Computed values

At the r2SCAN meta-GGA level, Pb$_{2}$MgCaBa$_{2}$ (Pmc2$_{1}$) (1/1 superlattice) shows a hole mass (harmonic mean over directions) of 0.307 m_e.

According to r2SCAN+D3(BJ), NbSnVS$_{6}$ (Cm) has a magnetic moment of 0.2 μB per atom.

At the r2SCAN+rVV10 with HSE06 band edges level, BAs (110) deposited on AgTaF$_{6}$ (102) shows a valence offset (film less substrate) of 2.64 eV and a conduction offset (film less substrate) of -0.804 eV.

According to HSE06 hybrid DFT, a substitutional Mn impurity at the Ru site in Al$_{4}$Pt$_{2}$RhRu (P4mm) (substitution level 1/4) has a density of states within about 0.4 eV of the Fermi level of 0.234 states/eV per atom, a spin polarisation near the Fermi level of 0.44 %, a net spin moment of the cell of 3.252 μB and a largest spin moment on one atom of 3.910 μB.

According to r2SCAN meta-GGA, Ni$_{3}$Mg$_{2}$Sc$_{3}$ (P6$_{3}$/mcm) has a bulk modulus of 84 GPa.

According to r2SCAN meta-GGA, Zr4PdN2 (Cmcm) has a mean Bader charge (Zr) of 1.53 e, a mean Bader charge (Pd) of -2.15 e and a mean Bader charge (N) of -1.97 e.

At the DFT (PBEsol) level, antiperovskite RhFe$_{3}$N shows a phonon-limited resistivity at 300 K of 29 μΩ cm.

At the r2SCAN with HSE06 band edges level, interstitial O in Ti$_{4}$Lu$_{2}$O$_{11}$ (C2/c) (in the growth limit that most favours this defect) (remark: further charges may be stable) shows a formation energy with Fermi level at valence band top (charge +3) of -0.43 eV, a formation energy with Fermi level at valence band top (charge +2) of 0.46 eV, a formation energy with Fermi level at valence band top (charge +1) of 1.33 eV, a formation energy with Fermi level at valence band top (charge 0) of 2.46 eV and a formation energy with Fermi level at valence band top (charge -1) of 5.70 eV.

According to r2SCAN meta-GGA, Y$_{3}$La$_{5}$O$_{12}$ (I2$_{1}$2$_{1}$2$_{1}$) (at 300 kelvin) has a lattice thermal conductivity of 5.6 W/(m K), an isotopically pure lattice thermal conductivity of 5.6 W/(m K), a lattice thermal conductivity in 100 nm grains of 3.1 W/(m K), a lattice thermal diffusivity of 2.7 mm²/s, an isochoric heat capacity of 2.06 MJ/(m³ K) and a heat capacity weighted anharmonic linewidth percent of frequency of 2.1.

According to DFT (PBEsol), a substitutional Se impurity at the Br site (5-fold site) in MnLi$_{2}$Br$_{4}$ (Cmmm) (substitution level 1/16) has a net spin moment of the cell of 19 μB and a largest spin moment on one atom of 4.467 μB.

At the r2SCAN+rVV10 level, CrPSeS3 (C2/m) shows a bulk over shear modulus of 1.54, a longitudinal sound speed of 4.18 km/s, a transverse sound speed of 2.46 km/s, a mean sound speed of 2.73 km/s, a Debye temperature of 295 K and a minimum lattice thermal conductivity of 0.67 W/(m K).

At the r2SCAN meta-GGA level, Sr$_{2}$Ba$_{2}$NaSiS$_{4}$ (I-4) shows a calculated band gap of 1.8 eV.

At the r2SCAN with HSE06 band edges level, Li on Ca's site in CaZn(CO3)2 (R-3) (remark: further charges may be stable) shows an emission width at 300 K (electron capture at charge 0) of 0.85 eV.

At the r2SCAN meta-GGA level, TiHf$_{4}$N$_{5}$ (I4/m) shows a magnetisation of 0.042 T and a spin polarisation at Fermi level of -8 %.

According to r2SCAN meta-GGA, Ce6Mg23Sn (Fm-3m) has a field gradient Vzz (Sn) of 0.08 ×10²¹ V/m² and a field gradient's asymmetry (Sn) of 0.12.

At the HSE06 hybrid DFT level, GaVO4 (I-4) shows an electronic permittivity of 2.67, a refractive index of 1.63, a birefringence of 0.015, a reflectance below the gap of 0.058 and an electronic polarisability of 9.97 Å³ per formula unit.